Simulation summary

[r2SCAN meta-GGA] Al3GaO4 (space group C2): unit cell volume = 204.8 Å³, number of formula units Z = 2, volume per atom = 12.80 Å³
[GAM] costibite CoSbS: unit cell volume (6 atoms) = 105.0 Å³, volume per atom = 17.50 Å³
[r2SCAN meta-GGA] SrTa11Si24 (space group C2): unit cell volume (72 atoms) = 1072 Å³
[PET-OMAD-S (machine-learned potential)] rhombohedral InAlTe₃ (space group No. 155): unit cell volume (hexagonal axes) = 874.7 Å³, number of formula units Z = 6